Simulation summary

Ca3Ag4Si2 (C2/m) was studied in r²SCAN, where its unit-cell volume equals 406.3 Å³, its number of formula units Z equals 2 and its volume per atom equals 22.57 Å³.
Within r2SCAN+rVV10, ZnY2BaO5 (Pnma) is found to have a unit cell volume of 492.5 Å³ and a number of atoms in the cell of 36.
La2MnAs2S (Cmcm) was studied in r²SCAN, where its cell volume equals 616.6 Å³ and its number of formula units Z equals 4.
Within CHGNet 0.3.0 (machine-learned potential), MnFe (Pm-3m) is found to have a cell volume of 21.80 Å³ and a number of formula units Z of 1.
Within MACE-MPA-0 (machine-learned potential), Zn5PdPt4 (P4/mmm) is found to have a volume of the unit cell of 145.6 Å³, a number of atoms in the cell of 10 and a volume per atom of 14.56 Å³.
Within r²SCAN, ThPd2Ge2 (P4/nmm) is found to have a cell volume V of 189.6 Å³, a number of atoms in the cell of 10 and a volume per atom of 18.96 Å³.
LaAsO4 (I41/amd) was studied in r²SCAN, where its unit cell volume equals 360.1 Å³ and its number of formula units Z equals 4.
LaAg2Si2 (I4/mmm) was studied in LDA, where its volume of the conventional unit cell (Z = 2) equals 186.7 Å³ and its volume per atom equals 18.67 Å³.
TaRb3O4 (I-42m) was studied in r2SCAN+rVV10, where its volume of the unit cell (Z = 2) equals 352.8 Å³.
Within r2SCAN+rVV10, AcTe (Fm-3m) is found to have a unit cell volume (Z = 4) of 296.7 Å³.
alpha-Sn (Fd-3m) was studied in LDA, where its cell volume equals 274.4 Å³ and its number of atoms in the cell equals 8.
Within r2SCAN+rVV10, Eu(OH)2I (P21/m) is found to have a volume of the unit cell (Z = 2) of 177.8 Å³.
NiAs-type PtSn (P63/mmc) was studied in PET-OMAD-S (machine-learned potential), where its conventional cell volume equals 79.98 Å³ and its number of atoms in the cell equals 4.
Within r²SCAN, Ti8Be6Pb2Sr7O31 (P2) is found to have a cell volume of 604.8 Å³ and a number of atoms in the cell of 54.
ZrTi5 (Amm2) was studied in r²SCAN, where its unit cell volume (12 atoms) equals 220.7 Å³.
VCu2NaS4 (P-42m) was studied in PBEsol, where its unit-cell volume equals 192.0 Å³ and its number of formula units Z equals 1.